First-principles data

Task: estimate the r2SCAN+D3(BJ) result for SeS in C2.
Answer: lattice constant a 5.411 Å, lattice constant b 8.318 Å, lattice constant c 4.861 Å, density 3.382 g/cm³, mean distance to the nearest neighbour 2.111 Å and β of the conventional cell 94.80 °
Experiment gives SeS (phase not stated) a density of 3.29 g/cm³.

Q: What does r2SCAN give for cubic ScNiPdZn in F4̄3m, no. 216?
A: The unscreened plasma energy of free electrons is 6.29 eV, the lowest plasmon is 5.73 eV, the plasmonic quality −ε1/ε2 at 633 nm is 0.40, the sunlight absorbed by an opaque piece is 36 %, the daylight through a 10 nm film is 39 % and the mean interband ε2 from 800 to 2500 nm is 17.

Q: What does HSE06 give for monoclinic W₂Re₃O₂N₈H₅ in Cm, no. 8?
A: The calculated least direct gap is 2.64 eV.

Q: What does r2SCAN give for monoclinic Zn₃Ta₂O₈ in C2/c, no. 15?
A: The lattice thermal conductivity in its best direction at 300 K by the Boltzmann equation in r2SCAN is 6.45 W/(m K).